CaYAu5Ga2 (space group P4/mmm, #123) / r2SCAN / reflectance (450 nm) 63 % / reflectance (550 nm) 63 % / reflectance (633 nm) 62 % / reflectance (650 nm) 62 %
Rh2CuSi (space group Fm-3m, #225) / r2SCAN / mean Bader basin volume (Rh) 15.0 Å³ / mean Bader basin volume (Cu) 9.6 Å³ / mean Bader basin volume (Si) 10.2 Å³
LiLuMg18Se16S4(110) slab (space group P4/m, #83) / r2SCAN+rVV10 / surface energy 0.71 J/m²
W2RuAg (space group P4/mmm) / r2SCAN / formation energy 0.47 eV per atom
Rh2ZnAl8 (space group C2/m, #12) / r2SCAN / interband ε2 (0.5 eV) 47 / interband ε2 (0.75 eV) 46 / interband ε2 (1 eV) 42 / interband ε2 (1.25 eV) 32 / interband ε2 (1.5 eV) 28 / interband ε2 (2 eV) 31
Sm4MgRh (space group F-43m) / r2SCAN / states at the Fermi level 0.70 per eV per atom
BaRhSO6 (space group P312), +1.5% shear strain between [0001] and [11-20] / AM05 / density of states within about 0.2 eV of the Fermi level 0.665 states/eV per atom / largest spin moment on one atom 0.042 μB
dinickel silicide (Ni2Si) (space group Pmmn, #59), V_{Ni}^{0} (12-fold site), 36-atom simulation cell / PBEsol+DMFT / largest lasting moment of a d shell in the paramagnet 0.058 μB / largest instantaneous moment of a d shell 0.982 μB
Ag2Au8Sb (space group P4/mmm, #123) / r2SCAN / electrons per atom (filled shells, Sb 5p) 3.5 / band centre from the Fermi level (filled shells, Sb 5p) -3.79 eV
Rh5Cu(110) slab (space group P4/mmm, #123), 3.8 Å thick film / PBEsol / surface energy 2.71 J/m²
LaAgO3 (space group R-3c) / HSE06 / calculated band gap 0.91 eV
YPd2Pt3 (space group P6/mmm, #191) / r2SCAN / mean Bader basin volume (Y) 15.3 Å³ / mean Bader basin volume (Pd) 16.6 Å³ / mean Bader basin volume (Pt) 19.6 Å³
Ba3Lu4O9 (space group R32, #155), Lu_{Ba}, Wyckoff site 3a, x = 0, y = 0, z = 0 / r2SCAN with HSE06 band edges (remark: The perfect crystal gains by a distortion that a defect or a carrier set off in another calculation, so it is probably unstable at 0 K, and these numbers are for the undistorted form; From another starting structure this defect rearranged the whole cell, so a lower form exists, its energies are upper limits, and its levels may be wrong) / zero phonon line (hole capture at charge 0) 4.08 eV / relaxation energy (hole capture at charge 0) 0.55 eV / mean phonon energy (hole capture at charge 0) 45 meV / lower bound on the Huang Rhys factor (hole capture at charge 0) 12.3 / classical barrier to nonradiative capture (hole capture at charge 0) 5.65 eV / emission peak if radiative (hole capture at charge 0) 3.53 eV
SrMg2(PO4)2 (space group P-3, #147) / r2SCAN / bulk modulus 81 GPa
Ca3Pt2Sn7 (space group Cmmm, #65) / r2SCAN / reflectance (450 nm) 50 % / reflectance (550 nm) 53 % / reflectance (633 nm) 59 % / reflectance (650 nm) 60 %
Cs3Cr2Cl9(10-11) slab (space group P6_3/mmc, #194), top layer Cl, then Cs / r2SCAN+U+rVV10 / outer atoms move out from slab middle (Cl) -0.03 Å
Sb4As2Se3 (space group C2/m, #12), V_{Se}, Wyckoff position 4i (0.19, 0, 0.81), at the chemical potential limit that most favours the defect / r2SCAN+rVV10 with HSE06 band edges (remark: further charges may be stable) / formation energy with Fermi level at valence band top (charge +2) 0.96 eV / formation energy with Fermi level at valence band top (charge 0) 0.78 eV
ScNiAs2 (space group I4/mmm, #139) / r2SCAN / states at the Fermi level 0.51 per eV per atom
ZrWO4 (space group I4_1/amd, #141) / r2SCAN+U (remark: without LO-TO splitting) / highest zone-center phonon 688 cm⁻¹
NaAgPuS3 (space group P2_1/m, #11) / r2SCAN / electrons per atom (filled shells, Ag 4d) 9.8 / band centre from the valence band top (filled shells, Ag 4d) -3.34 eV / electrons per atom (filled shells, Pu 6d) 2.4 / electrons per atom (filled shells, Pu 5f) 5.1 / band centre from the valence band top (filled shells, Pu 5f) -1.41 eV / electrons per atom (filled shells, S 3p) 4.7
Sc2MgIn2 (space group P4/mbm) / r2SCAN / mean Bader basin volume (Sc) 14.2 Å³ / mean Bader basin volume (Mg) 10.5 Å³ / mean Bader basin volume (In) 39.2 Å³
rocksalt cerium arsenide / r2SCAN+rVV10 / magnetic moment 0.47 μB per atom
Ho6MnTe2 (space group P-62m) / r2SCAN+rVV10 / states at the Fermi level per eV per atom of its element (Ho 5d) 0.58 / states at the Fermi level per eV per atom of its element (Mn 3d) 0.26 / states at the Fermi level per eV per atom of its element (Te 5s) 0.005 / states at the Fermi level per eV per atom of its element (Te 5p) 0.037
strontium gallate (SrGa2O4) (space group P2_1/c, #14), Si_{Ga}, reduced coordinates (0.26, 0.61, 0.93), position 4e / DD-RSH-CAM (remark: further charges may be stable) / transition level above valence band (+1/-1) 6.23 eV / transition level below conduction band (+1/-1) 0.39 eV
In2GaAlAs4 (space group I-42m, #121) / PET-MAD-S 1.6 (machine-learned potential) / mean lattice thermal conductivity at 300 K 19.06 W/(m K) / lattice thermal conductivity across the c axis at 300 K 20.28 W/(m K) / lattice thermal conductivity along the c axis at 300 K 16.62 W/(m K) / mean lattice thermal conductivity at 300 K with a single isotope of each element 19.13 W/(m K)
BaZn3(BO3)2F2 (space group P-3, #147), T = 600 K / r2SCAN / frequency below which heat is carried in 100 nm grains (50%) 59 cm-1 / frequency below which heat is carried in 100 nm grains (90%) 342 cm-1
Ca2PAt (space group R-3m, #166) / PET-MAD-S 1.6+D3(BJ) (machine-learned potential) / volume 30.4 Å³ per atom
Pt3Ni(100) slab (space group I4/mmm, #139), 5.7 Å thick film / PBEsol+DMFT / largest lasting moment of a d shell in the paramagnet 0.651 μB / largest instantaneous moment of a d shell 1.067 μB
OsSe2Br12 (space group C2/m, #12) / r2SCAN+rVV10 / electron mass (along a) 5.0 m_e / electron mass (along b) 9.2 m_e
Zr6PtPd (space group Pm-3, #200) / r2SCAN / lattice constant a 5.458 Å / density 8.670 g/cm³ / mean distance to the nearest neighbour 2.786 Å
rock-salt YSb (space group Fm-3m) / r2SCAN+D4 / bulk modulus 65 GPa; vs measured: bulk modulus = 66 GPa (NaCl type)
SrIr2Ge2 (space group I4/mmm, #139) / LDA / volume 18.1 Å³ per atom